Ca$_4$O$_5$Zn (No. 79), applied [001]–[110] shear of +1.8% | r2SCAN meta-GGA | energy relative to the unstrained cell 0.970 meV/atom | shear stress 1.327 GPa
IO$_6$SrTm (No. 163) | r2SCAN meta-GGA (remark: 4f levels left out) | energy above hull 0.0 meV/atom | density 5.87 g/cm³ | formation energy with spin-orbit coupling -2.110 eV/atom
HfO$_3$Sn (No. 148) | r2SCAN+rVV10 | energy above hull 149 meV/atom | cohesive energy 6.50 eV/atom | density 6.74 g/cm³ | formation energy with spin-orbit coupling -2.748 eV/atom
As$_2$Pd$_8$Sb (No. 12), Mössbauer hyperfine parameters of 121Sb | r2SCAN meta-GGA | isomer shift against InSb (Sb) 1.61 mm/s | quadrupole coupling (Sb) 4.47 mm/s | field gradient Vzz (Sb) -10.2 ×10²¹ V/m² | field gradient's asymmetry (Sb) 0.74
Ti2GaN (R3m) | r2SCAN meta-GGA | mean Bader basin volume (Ti) 10.0 Å³ | mean Bader basin volume (Ga) 20.4 Å³ | mean Bader basin volume (N) 11.2 Å³
CInSc$_2$Ti (No. 123) | r2SCAN meta-GGA | electrons per atom (filled shells, Sc 3d) 1.8 | band centre from the Fermi level (filled shells, Sc 3d) -2.17 eV | electrons per atom (filled shells, Ti 3d) 2.7 | band centre from the Fermi level (filled shells, Ti 3d) -1.85 eV | electrons per atom (filled shells, In 5s) 1.2 | band centre from the Fermi level (filled shells, In 5s) -6.10 eV
Al$_2$Pd$_9$Sr (No. 141) | r2SCAN meta-GGA | interband ε2 (0.5 eV) 60 | interband ε2 (0.75 eV) 29 | interband ε2 (1 eV) 21 | interband ε2 (1.25 eV) 20 | interband ε2 (1.5 eV) 19 | interband ε2 (2 eV) 19
RbSiTe$_3$ (No. 2) | r2SCAN+rVV10 | nearest neighbours (Si–Te) 2.46 Å | nearest neighbours (Rb–Te) 3.68 Å
O$_5$PbSiTi (No. 15) | r2SCAN shifted to the HSE06 gap | onset of direct absorption at 1 per μm 3.46 eV | theoretical onset above band gap 0.26 eV | onset of direct absorption at 10 per μm 3.68 eV | direct absorption at 589 nm 0.00 per μm | efficiency of an ideal solar cell 0.5 μm thick by direct absorption 1.6 %
CrO$_6$Pd$_2$ (No. 12), 2D slab, 1-layer-thick film | HISS | magnetic moment 0.2 μB per atom
BaBi$_2$OSc$_2$ (No. 123) | r2SCAN+rVV10 | electrons per atom (filled shells, Ba 5p) 6.0 | band centre from the Fermi level (filled shells, Ba 5p) -14.04 eV | electrons per atom (filled shells, Sc 3d) 1.6 | band centre from the Fermi level (filled shells, Sc 3d) -2.67 eV | electrons per atom (filled shells, Bi 6s) 1.8 | band centre from the Fermi level (filled shells, Bi 6s) -10.59 eV
RbNa2Np2O7 (I4/mmm) | r2SCAN shifted to the HSE06 gap | refractive index at long wavelengths 2.00 | electronic permittivity 3.98 | refractive index at 589 nm 2.06 | birefringence at long wavelengths 0.051 | birefringence at 589 nm 0.086 | Abbe number 18
IrLiNi$_{16}$O$_{18}$ (No. 162) | r2SCAN+U | magnetic moment 0.0 μB per atom
CeMo$_2$O$_8$Tl (No. 164) | r2SCAN+U | magnetisation 0.047 T
Cl$_{11}$Hg$_5$Tl (No. 12) | HSE06 hybrid DFT | theoretical band gap 3.7 eV
Co$_5$Fe$_2$Hf$_2$ (No. 69) | r2SCAN meta-GGA | states at Fermi level with spin-orbit coupling 0.65 per eV per atom | cohesive energy with spin-orbit coupling 5.13 eV/atom
Ba2LaTaO6 (C2/m), F on O's site, site 4i at 0.27 0 0.2 | HSE06 hybrid DFT (remark: further charges may be stable) | transition level above valence band (+1/0) 5.10 eV | transition level below conduction band (+1/0) 0.00 eV
Mn$_3$NbO$_8$ (No. 1), start: r²SCAN | spin-polarised G0W0 from r2SCAN (with PBEsol+U's spin-orbit coupling added) | band gap by G0W0 from r2SCAN with spin-orbit coupling 1.20 eV | splitting of the conduction edge between the spins by G0W0 from r2SCAN with spin-orbit coupling 0.23 eV | margin from the conduction edge up to the lowest empty d level by G0W0 from r2SCAN with spin-orbit coupling 0.00 eV
chromium monoboride on AlGaN$_2$(10-10) | r2SCAN with HSE06 band edges (remark: this method failed its lab check) | electron barrier 1.79 eV | hole barrier 2.39 eV
Br$_4$CdNa$_2$ (No. 65) | r2SCAN+rVV10 | electron mass (along c) 0.34 m_e | electron mass (along b) 0.41 m_e | electron mass (along a) 0.42 m_e
Ca$_2$MnO$_9$Tc$_3$ (No. 62) | r2SCAN+U | formation energy -2.3 eV per atom
Cl$_5$RbSn$_2$ (No. 140), negative charge carriers (e⁻) | HSE06 + spin-orbit coupling | highest power factor over relaxation time (300 K) 19 ×10¹⁰ W/(m K² s) | highest power factor over relaxation time (600 K) 39 ×10¹⁰ W/(m K² s) | highest power factor over relaxation time (900 K) 56 ×10¹⁰ W/(m K² s)
iridium oxide (101) deposited on Mg$_2$PN$_3$(100) | r2SCAN+rVV10 with HSE06 band edges (remark: this method failed a lab check: a barrier's change between two metals on one substrate) | electron barrier 3.71 eV | hole barrier 1.44 eV
CdHg$_2$Te$_4$Zn (No. 111) | r2SCAN+rVV10 | shear modulus 15 GPa | Young's modulus 42 GPa
KCNTe (Pbcm) | HSE06@PBE | theoretical band gap 3.6 eV
NaMo3O4(PO4)3 (P-1) | r2SCAN+U shifted to the HSE06 gap | refractive index at long wavelengths 1.91 | electronic permittivity 3.63 | refractive index at 589 nm 1.98 | birefringence at long wavelengths 0.159 | birefringence at 589 nm 0.150 | onset of direct absorption at 1 per μm 2.91 eV
AsB$_2$Cr$_5$ (No. 140) | r2SCAN meta-GGA | resistivity times mean free path along worst axis 33.4 ×10⁻¹⁶ Ω m²
BKNa$_2$S$_3$ (No. 59) | HSE06 hybrid DFT | theoretical band gap 3.5 eV
Zn4S2SeTe (Aem2) | DD-r2SCANH | theoretical band gap 2.2 eV
Ge$_2$ScZr (No. 13) | r2SCAN meta-GGA | interband ε2 (0.5 eV) 54 | interband ε2 (0.75 eV) 36 | interband ε2 (1 eV) 28 | interband ε2 (1.25 eV) 26 | interband ε2 (1.5 eV) 23 | interband ε2 (2 eV) 19
GePt$_2$SiTi$_2$ (No. 160) | r2SCAN meta-GGA | lowest optical phonon at the zone centre (negative if imaginary) 60.48 cm⁻¹
BLaPt$_4$ (No. 191) | r2SCAN meta-GGA | density 15.39 g/cm³ | energy above competing phases 3 meV/atom | cohesive energy 6.36 eV/atom | states at Fermi level 0.28 per eV per atom